According to r²SCAN, BaAg₉Zn₂ (space group I4₁/amd) has a unit-cell volume (Z = 4) of 936.5 Å³ and a volume per atom of 19.51 Å³.
According to PET-OMat-S (machine-learned potential), cubic BAs (space group F-43m) has a unit-cell volume of 111.8 Å³, a number of formula units Z of 4 and a volume per atom of 13.98 Å³.
At the MS1 level, CaCu₄In (space group F-43m) shows a unit-cell volume of 369.9 Å³ and a number of atoms in the cell of 24.
According to GGA-PBEsol, PbHgSeTe (space group P3m1) has a unit-cell volume (4 atoms) of 142.9 Å³.
At the LDA level, SiGe₃ (space group P3m1) shows a unit-cell volume of 169.4 Å³ and a number of formula units Z of 2.
At the PET-OMat-S (machine-learned potential) level, Ni₆Ga₂Cd (space group C2/m) shows a unit-cell volume of 225.8 Å³ and a number of atoms in the cell of 18.
According to GGA-PBEsol, TiC (space group P-6m2) has a unit-cell volume (Z = 1) of 21.04 Å³ and a volume per atom of 10.52 Å³.
According to r2SCAN+rVV10, LiOH (space group P4/nmm) has a unit-cell volume of 51.24 Å³ and a number of formula units Z of 2.
At the SevenNet-l3i5 (machine-learned potential) level, In₂AsF (space group P4/nmm) shows a unit-cell volume of 190.1 Å³ and a number of atoms in the cell of 8.
According to LDA, Ba3GaO (space group Pm-3m) has a unit-cell volume (Z = 1) of 150.0 Å³.
According to r²SCAN, Ti₂Ge₂N (space group P6₃/mmc) has a unit-cell volume (10 atoms) of 139.3 Å³.
According to HSE06, perovskite NdLuO₃ has a unit-cell volume of 285.8 Å³, a number of formula units Z of 4 and a volume per atom of 14.29 Å³.
According to r²SCAN, RuRh₃Al₄ (space group P4/mmm) has a unit-cell volume of 105.6 Å³ and a number of atoms in the cell of 8.
According to SevenNet-l3i5 (machine-learned potential), Ti4VCN4 (space group R3m) has a unit-cell volume (hexagonal axes) of 286.7 Å³ and a number of atoms in the cell of 30.
According to MACE-MPA-0 (machine-learned potential), Ti6BSb2 (space group P-62m) has a unit-cell volume of 150.0 Å³ and a number of atoms in the cell of 9.
According to MACE-MPA-0 (machine-learned potential), rhombohedral Bi has a unit-cell volume (hexagonal axes, 6 atoms) of 221.8 Å³.
According to SevenNet-l3i5 (machine-learned potential), CaInGeH (space group P3m1) (remark: doubtful: it relaxed to a cell whose proportions differ from the given one's by over 8%) has a unit-cell volume (Z = 1) of 84.83 Å³.
According to r2SCAN+rVV10, Ho6MnBi2 (space group P-62m) has a unit-cell volume (Z = 1) of 249.4 Å³.
According to r2SCAN+rVV10, Hg₂InGa₃Te₈ (space group C2) has a unit-cell volume of 911.7 Å³ and a number of formula units Z of 2.
According to LDA, rock-salt InN (space group Fm-3m) has a unit-cell volume of 97.19 Å³ and a number of atoms in the cell of 8.
At the EAM (force field) level, Ni2Cu2Al (space group I4/mmm) shows a unit-cell volume of 127.2 Å³ and a number of formula units Z of 2.
According to GGA-PBEsol, Au₄AgPdSn₆ (space group P3m1) has a unit-cell volume (Z = 1) of 263.5 Å³.
According to SevenNet-0 (machine-learned potential), HfZrSnS₆ (space group P3m1) has a unit-cell volume of 189.8 Å³, a number of atoms in the cell of 9 and a volume per atom of 21.09 Å³.
According to MACE-MPA-0 (machine-learned potential), SrAl₂SnO₆ (space group R32) has a unit-cell volume (hexagonal axes, Z = 3) of 326.3 Å³.